Compound	Space group	Theory	Result
AgCuS	Pnma	r²SCAN	powder d 0.00 pm/V; largest d with pump and harmonic polarised alike 0.00 pm/V
ordered CuTe$_{0.5}$S$_{1.5}$	Cc	r²SCAN	powder d 93.0 pm/V; largest d with pump and harmonic polarised alike 196 pm/V; Miller ratio 0.077 pm/V
CHKN2	P212121	r²SCAN	powder d 0.18 pm/V; largest d with pump and harmonic polarised alike 0.24 pm/V; Miller ratio 0.049 pm/V
MgGa2SnAs4	I-42m	r²SCAN	powder d 101 pm/V; largest d with pump and harmonic polarised alike 139 pm/V; Miller ratio 0.101 pm/V
Cu2 K1 Nb1 S4	Ama2	r²SCAN	powder d 6.64 pm/V; largest d with pump and harmonic polarised alike 9.39 pm/V; Miller ratio 0.103 pm/V
MoO2Cl2·H2O	Pmn21	r²SCAN	powder d 2.05 pm/V; largest d with pump and harmonic polarised alike 2.75 pm/V; Miller ratio 0.121 pm/V
Pr(HCO$_{2}$)$_{3}$ (praseodymium formate)	R3m	r²SCAN	powder d 1.72 pm/V; largest d with pump and harmonic polarised alike 2.47 pm/V; Miller ratio 0.247 pm/V
half-Heusler FeTiTe	-	r²SCAN	powder d 33.5 pm/V; largest d with pump and harmonic polarised alike 45.8 pm/V; refractive index 4.384; Miller ratio 0.006 pm/V
chalcopyrite cadmium tin phosphide	-	r²SCAN	powder d 109 pm/V; largest d with pump and harmonic polarised alike 149 pm/V; Miller ratio 0.123 pm/V
Al2 O5 Sr2	Ima2	r²SCAN	powder d 0.28 pm/V; largest d with pump and harmonic polarised alike 0.55 pm/V; Miller ratio 0.023 pm/V
NH4LiBeF4	Pna21	r²SCAN	powder d 0.07 pm/V; largest d with pump and harmonic polarised alike 0.11 pm/V; Miller ratio 0.106 pm/V
luzonite-type In$_{0.25}$Ga$_{0.75}$P	P-43m	r²SCAN	powder d 41.8 pm/V; largest d with pump and harmonic polarised alike 57.1 pm/V; refractive index 3.087; Miller ratio 0.067 pm/V
ordered CaTiGe$_{0.25}$Si$_{0.75}$O$_{5}$	P1	r²SCAN	powder d 1.66 pm/V; largest d with pump and harmonic polarised alike 3.44 pm/V; Miller ratio 0.053 pm/V
2H beta-copper(I) thiocyanate	-	r²SCAN	powder d 15.4 pm/V; largest d with pump and harmonic polarised alike 37.7 pm/V; Miller ratio 0.333 pm/V
Au1 In1 Se2	I-42m	r²SCAN	powder d 20.5 pm/V; largest d with pump and harmonic polarised alike 28.1 pm/V; Miller ratio 0.099 pm/V
H1 I1 O4 Zn1	Cc	r²SCAN	powder d 2.64 pm/V; largest d with pump and harmonic polarised alike 3.89 pm/V; Miller ratio 0.206 pm/V
ferroelectric lithium niobate	-	r²SCAN	powder d 13.5 pm/V; largest d with pump and harmonic polarised alike 23.4 pm/V; Miller ratio 0.227 pm/V
Se1 Te1	P1	r²SCAN	powder d 291 pm/V; largest d with pump and harmonic polarised alike 478 pm/V; Miller ratio 0.055 pm/V
Sr2ZnP2	Cmc21	r²SCAN	powder d 5.45 pm/V; largest d with pump and harmonic polarised alike 10.4 pm/V; Miller ratio 0.014 pm/V
O17 P6 Sr2	P2$_{1}$	r²SCAN	powder d 0.18 pm/V; largest d with pump and harmonic polarised alike 0.29 pm/V; Miller ratio 0.053 pm/V
Al1 Ga1 Se3	Cmc2$_{1}$	r²SCAN	powder d 5.35 pm/V; largest d with pump and harmonic polarised alike 11.9 pm/V; Miller ratio 0.027 pm/V
Na4Al3Ge3O12Br	P-43n	r²SCAN	powder d 0.59 pm/V; largest d with pump and harmonic polarised alike 0.81 pm/V; refractive index 1.541; Miller ratio 0.228 pm/V
Nb3SBr7	P3m1	r²SCAN	powder d 61.9 pm/V; largest d with pump and harmonic polarised alike 152 pm/V; Miller ratio 0.421 pm/V
Na3POS3	Cmc21	r²SCAN	powder d 1.94 pm/V; largest d with pump and harmonic polarised alike 2.92 pm/V; Miller ratio 0.160 pm/V
CuAu-ordered In$_{0.5}$Al$_{0.5}$As	P-4m2	r²SCAN	powder d 46.7 pm/V; largest d with pump and harmonic polarised alike 63.8 pm/V; Miller ratio 0.069 pm/V
PtGeSe	Pca21	r²SCAN	powder d 52.0 pm/V; largest d with pump and harmonic polarised alike 115 pm/V; Miller ratio 0.009 pm/V
HP-bismuth(III) oxide	-	r²SCAN	powder d 9.24 pm/V; largest d with pump and harmonic polarised alike 20.9 pm/V; Miller ratio 0.059 pm/V
Al1 Cu1 La2 S5	Cmc2$_{1}$	r²SCAN	powder d 6.28 pm/V; largest d with pump and harmonic polarised alike 8.61 pm/V; Miller ratio 0.026 pm/V
Cs$_{3}$Ta(O$_{2}$)$_{4}$ (cesium tetraperoxotantalate)	I-42m	r²SCAN	powder d 0.90 pm/V; largest d with pump and harmonic polarised alike 1.23 pm/V; Miller ratio 0.167 pm/V
B2 Bi1 F1 O4	P3$_{2}$	r²SCAN	powder d 2.54 pm/V; largest d with pump and harmonic polarised alike 3.94 pm/V; Miller ratio 0.140 pm/V
MgCdS2	R3m	r²SCAN	powder d 5.40 pm/V; largest d with pump and harmonic polarised alike 7.46 pm/V; Miller ratio 0.123 pm/V